Calculated properties

Task: estimate the r²SCAN result for Ba3AgTa2O9 [C2/m].
Answer: Neel temperature 18 K, mean field temperature 26 K, Curie Weiss temperature -35 K and magnon bandwidth 16 meV